Computed values

We ran r²SCAN+U on NiSnO3 (R-3) (remark: the crystal is unstable) and found that its O2 release energy is 4.41 eV per molecule.